When the (110) surface of Hf2CuSi4 in Cmcm (ending in Hf over Si, Si and Cu) is calculated with r2SCAN meta-GGA, the vertical relaxation of surface hafnium (negative towards the centre of the slab) is -0.21 angstrom.

When Hf₂ZrCo₄As₄ in Pm, No. 6 is calculated with r2SCAN meta-GGA, the largest local spin moment inside an integration sphere is 1.20 Bohr magnetons.

When SnP₂H₈Br₆ in Fm-3m, No. 225 is calculated with r2SCAN+rVV10 shifted to the HSE06 gap, the linear absorption coefficient (direct transitions, 589 nm) is 0.00 per μm and the ideal solar cell efficiency η (thickness L = 0.5 μm, direct absorption) is 7.2 %.

We ran r2SCAN meta-GGA on Pt2ZrO6 in P-31m and found that its m_e* is 1.00 m_e.